r²SCAN predicts that Zr3Fe2In3 (P-62m) has a Vzz at the Zr nucleus of 6.98 ×10²¹ V/m², an EFG asymmetry (Zr) of 0.11, a magnitude of e²qQ/h at the Zr site of 29.7 MHz, a highest ν_NQR(Zr) of 8.90 MHz, a Vzz at the Fe nucleus of -3.39 ×10²¹ V/m² and an EFG asymmetry (Fe) of 0.00.